Simulation summary

| Compound | Symmetry | Functional | Result |
|---|---|---|---|
| Rh3Ni | Pm-3m, no. 221 | r²SCAN | unit-cell volume 52.56 Å³; number of formula units Z 1 |
| SnBeLi2 | F-43m, no. 216 | MS0 | cell volume V 231.5 Å³; number of formula units Z 4; volume per atom 14.47 Å³ |
| yttrium monotelluride | P63/mmc, no. 194 | GGA-PBE | unit cell volume 235.4 Å³; number of atoms in the cell 8 |
| Zn4CdSe5 | R3m, no. 160 | GGA-PBEsol | cell volume V (hexagonal axes, 30 atoms) 702.9 Å³ |
| LiGe2N3 | Cmc21 | r²SCAN | cell volume (Z = 4) 265.4 Å³ |
| SnCuAgY | F-43m, no. 216 | LDA | conventional cell volume (Z = 4) 293.9 Å³ |
| AlGaAsSb | R3m, no. 160 | PBE+D3 | conventional cell volume (hexagonal axes, 12 atoms) 319.8 Å³ |
| Co6MgP4 | P-6m2, no. 187 | PET-OMat-S (machine-learned potential) | volume of the conventional unit cell (11 atoms) 125.1 Å³ |
| RbMnO4 | Pnma | r²SCAN | cell volume 410.5 Å³; number of atoms in the cell 24 |
| AlKTe2 | I4/mcm, no. 140 | TPSS | unit cell volume 527.2 Å³; number of atoms in the cell 16 |
| Au7Sr4 | R-3m, no. 166 | r2SCAN+rVV10 | cell volume V (hexagonal axes, 33 atoms) 862.0 Å³ |
| NaNi2O4 | R-3m | r2SCAN+U | cell volume V (hexagonal axes, 42 atoms) 459.1 Å³; volume per atom 10.93 Å³ |